Calculations on NiCuF5 in P-1, no. 2 with r2SCAN+U yield an electronic DOS at the Fermi energy of 0.16 per eV per atom.